Ti2RuPdSb2 (I-42d) was studied in DFT (r2SCAN), where its largest electro-optic tensor element r_ij equals 1.71 pm/V, its largest EO figure of merit n³r equals 144 pm/V and its maximum n³r/ε with ε along the applied field equals 4.87 pm/V. Tl3Cu4USe6 (P21/c) was studied in DFT (r2SCAN), where its distance to the convex hull equals 0.0 meV per atom, its atomization energy per atom equals 3.68 eV/atom, its density equals 7.78 g/cm³ and its ΔE_f with SOC equals -0.627 eV/atom. Within r²SCAN+rVV10, cubic GeTe(111) with an orthorhombic Cu2ZnSiS4(010) overlayer is found to have a separation work of 0.37 J/m^2, a smallest cross-interface atomic separation of 2.42 Å and an interface dipole Δ of 0.05 eV. MnRhSi (Pnma) was studied in DFT (r2SCAN) (remark: the magnetic order is undecided), where its magnetization M equals 1.3 μB per atom. Within DFT (r2SCAN), Ca2LaAu6 (P6/mmm) is found to have a ρλ figure of merit along the worst transport axis of 20.4 ×10⁻¹⁶ Ω m². Within r²SCAN shifted to the HSE06 gap, Nb2Co2AlBi (I-42d) is found to have an ordinary-ray index of refraction at a wavelength of 589 nm of 6.96 and a refractive index at 589 nm for light polarized along c of 6.93. Ba2NiPdO5 (P-1) was studied in r²SCAN+U, where its formation enthalpy equals -1.9 eV/atom. Pb(001) on VC(001) (rock salt structure) was studied in r²SCAN+rVV10, where its ideal work of separation (W_sep) equals 0.92 J/m^2, its work of adhesion (limited to the metal's work of cohesion) equals 0.92 J/m^2, its equilibrium wetting angle θ_eq equals 12 deg and its equilibrium interface separation d_eq equals 2.67 Å. Within r²SCAN+rVV10, trigonal ZrTe2(0001) with a face-centered cubic Al(111) overlayer, fit 2 is found to have a separation work of 0.621 J/m^2, a smallest cross-interface atomic separation of 2.87 Å and a work function of Al minus that of ZrTe2 of -0.979 eV. CuRhO3 (Cmmm) was studied in DFT (r2SCAN), where its Curie–Weiss θ equals 86 K. TiGe2/N-terminated diamond(001) was studied in DFT (r2SCAN), where its interface energy per unit area equals 2.52 J/m^2. Within r²SCAN+rVV10, Cu2Br13 (P-1) is found to have a m_h* at 2° from [101] of 1.7 mₑ and a m_h* at 5° from [10−1] of 19 mₑ.